First-principles data

Crystal	Symmetry	System	Functional	Remark	Result	experiment
trigonal ordered BaAl1.5Ga0.5O4	P3	-	HSE06+BSE	-	binding energy of the lowest Q = 0 exciton 0.847 eV; n at 589 nm including e–h interaction 1.771	-
SrPbMo2O8	I-4	+0.8% uniaxial strain along [001]	HSE06+BSE	doubtful: the k-points may have missed a band edge, or a crossing of bands	binding energy of the lowest Q = 0 exciton 1.170 eV	-
Nb2O5	C2/m	+3% shear strain between [001] and [010]	HSE06+BSE	-	binding energy of the lowest Q = 0 exciton 0.666 eV; lowest dipole-allowed exciton energy 3.586 eV; n at 589 nm including e–h interaction 2.209	unstrained Nb2O5 (B, C2/c): refractive index 2.64 (at 632.8 nm)
MoO3-II	P21/m	under uniaxial strain of -0.75% in the [001] direction	HSE06+BSE	-	binding energy of the lowest Q = 0 exciton 1.184 eV; lowest dipole-allowed exciton energy 3.006 eV; n at 589 nm including e–h interaction 2.450	unstrained MoO3 (Pnma): refractive index 2.3
alpha-CF4	-	-	HSE06+BSE	-	binding energy of the lowest Q = 0 exciton 3.403 eV; lowest dipole-allowed exciton energy 9.571 eV; n at 589 nm including e–h interaction 1.336	-
ScCa2BiO6	R3	+1.12% shear strain between [0001] and [11-20]	G0W0+BSE	-	binding energy of the lowest Q = 0 exciton 0.914 eV; lowest dipole-allowed exciton energy 3.879 eV; n at 589 nm including e–h interaction 2.089	-
rock-salt CaO	Fm-3m	+1.5% uniaxial strain along [110]	HSE06+BSE	-	binding energy of the lowest Q = 0 exciton 0.475 eV; lowest dipole-allowed exciton energy 5.098 eV; n at 589 nm including e–h interaction 2.012	unstrained CaO (lime, cubic, Fm-3m): refractive index 1.837 (at 589 nm)
orthorhombic SrO2	Pnma	+1% biaxial strain parallel to (010)	HSE06+BSE	-	binding energy of the lowest Q = 0 exciton 2.754 eV	-
triclinic C6H10N4O	P-1	-	HSE06+BSE	-	binding energy of the lowest Q = 0 exciton 3.010 eV; lowest dipole-allowed exciton energy 3.584 eV	-
tetragonal ordered Cs0.5Rb0.5F	P4/mmm	-	HSE06+BSE	-	binding energy of the lowest Q = 0 exciton 1.183 eV; lowest dipole-allowed exciton energy 7.031 eV; n at 589 nm including e–h interaction 1.651	-
tetragonal AlB2N3	I-4m2	+0.75% biaxial strain parallel to (110)	HSE06+BSE	-	binding energy of the lowest Q = 0 exciton 0.315 eV; n at 589 nm including e–h interaction 2.179	-
ScAlN2	P-4m2	+2% biaxial strain in the (110) plane	HSE06+BSE	-	binding energy of the lowest Q = 0 exciton 0.485 eV; n at 589 nm including e–h interaction 2.446	-
geikielite (MgTiO3)	R-3	-3% uniaxial strain along [0001]	HSE06+BSE	-	binding energy of the lowest Q = 0 exciton 0.921 eV; lowest dipole-allowed exciton energy 4.370 eV; n at 589 nm including e–h interaction 2.254	unstrained MgTiO3 (geikielite (hexagonal), R-3): refractive index 2.19 (mean index)
triclinic C6H12N2O4	P-1	under 2 GPa	HSE06+BSE	-	binding energy of the lowest Q = 0 exciton 2.535 eV	-
monoclinic XeC2O4F2	C2/m	-	HSE06+BSE	-	binding energy of the lowest Q = 0 exciton 4.065 eV	-
wolframite-type ZnMoO4	-	-	HSE06+BSE	-	binding energy of the lowest Q = 0 exciton 0.503 eV; lowest dipole-allowed exciton energy 3.285 eV; n at 589 nm including e–h interaction 2.420	-
hexagonal LiO	P63/mmc	+0.75% uniaxial strain along [1-100]	HSE06+BSE	-	binding energy of the lowest Q = 0 exciton 2.571 eV	-
alpha-LiAlO2	R-3m	-	G0W0+BSE	-	binding energy of the lowest Q = 0 exciton 0.672 eV; lowest dipole-allowed exciton energy 8.601 eV; n at 589 nm including e–h interaction 1.735	LiAlO2 (phase not stated): refractive index 1.624 (at 589 nm, in the basal plane)
triclinic C4H5IN2O	P-1	-4.5% biaxial strain parallel to (010)	HSE06+BSE	-	binding energy of the lowest Q = 0 exciton 1.628 eV; lowest dipole-allowed exciton energy 3.941 eV; n at 589 nm including e–h interaction 1.913	-
tetragonal YVO4	I41/amd	shear strain of +1.5% between the [001] and [100] directions	HSE06+BSE	-	binding energy of the lowest Q = 0 exciton 1.062 eV; lowest dipole-allowed exciton energy 4.071 eV; n at 589 nm including e–h interaction 2.101	unstrained YVO4 (tetragonal, I41/amd): refractive index 2.1 (single crystal, average index)
cubic CaPbF6	Fm-3m	under 6 GPa	G0W0+BSE	-	binding energy of the lowest Q = 0 exciton 3.034 eV; lowest dipole-allowed exciton energy 5.702 eV; n at 589 nm including e–h interaction 1.450	-
orthorhombic Li2SnO3	Cmmm	under uniaxial strain of +1.2% in the [100] direction	HSE06+BSE	-	binding energy of the lowest Q = 0 exciton 0.511 eV; lowest dipole-allowed exciton energy 3.912 eV; n at 589 nm including e–h interaction 1.905	-
ScAlCl6	C2	-	HSE06+BSE	-	binding energy of the lowest Q = 0 exciton 1.504 eV; lowest dipole-allowed exciton energy 3.996 eV; n at 589 nm including e–h interaction 1.964	-
rhombohedral Na2TaBiO6	R3	-0.8% biaxial strain parallel to (0001)	HSE06+BSE	-	binding energy of the lowest Q = 0 exciton 0.391 eV; n at 589 nm including e–h interaction 2.449	-
KB2SbO6	R-3	-	HSE06+BSE	-	binding energy of the lowest Q = 0 exciton 1.601 eV; lowest dipole-allowed exciton energy 4.642 eV; n at 589 nm including e–h interaction 1.731	-
SO2	Aea2	-	HSE06+BSE	-	binding energy of the lowest Q = 0 exciton 4.109 eV; lowest dipole-allowed exciton energy 3.658 eV; onset of the high-absorption region (α ≥ 10/μm) 3.638 eV	-
CsHF	C2/m	at 3 GPa	HSE06+BSE	-	binding energy of the lowest Q = 0 exciton 1.089 eV; n at 589 nm including e–h interaction 1.647	-
GaAlB2N4	R3m	-	HSE06+BSE	-	binding energy of the lowest Q = 0 exciton 0.435 eV; lowest dipole-allowed exciton energy 4.404 eV; n at 589 nm including e–h interaction 2.227	-
tetragonal K2CdTiO4	I-4	-	G0W0+BSE	-	binding energy of the lowest Q = 0 exciton 0.759 eV; lowest dipole-allowed exciton energy 4.278 eV; n at 589 nm including e–h interaction 1.940	-
trigonal Ba3HfZrTiO9	P3m1	+2% biaxial strain parallel to (0001)	HSE06+BSE	-	binding energy of the lowest Q = 0 exciton 0.721 eV; n at 589 nm including e–h interaction 2.239	-
orthorhombic C5H3I2N	Fmm2	under 2 GPa	HSE06+BSE	-	binding energy of the lowest Q = 0 exciton 0.921 eV; lowest dipole-allowed exciton energy 3.337 eV; n at 589 nm including e–h interaction 2.266	-
cubic KLiO	F-43m	-	HSE06+BSE	-	binding energy of the lowest Q = 0 exciton 0.834 eV; lowest dipole-allowed exciton energy 3.220 eV; n at 589 nm including e–h interaction 2.035	-